Computed values

Te-site F in ordered ZnTe0.8S0.2 [Imm2, orthorhombic] (Wyck. 4d, x/a = 0, y/b = 0.3, z/c = 0.29) was studied in r²SCAN+rVV10 with HSE06 band edges, where its zero-phonon line energy E_ZPL for capture of an electron by the defect with charge 0 equals 1.31 eV, its structural relaxation energy after a defect of charge 0 captures an electron equals 0.62 eV, its mean phonon energy E_ph for capture of an electron by the 0 charge state equals 18 meV, its lower-bound estimate of the Huang–Rhys parameter S for electron trapping in charge state 0 equals 34.1, its classical energy barrier to non-radiative electron capture by the defect in charge state 0 equals 0.19 eV and its emission maximum assuming radiative electron capture by a center of charge 0 equals 0.69 eV.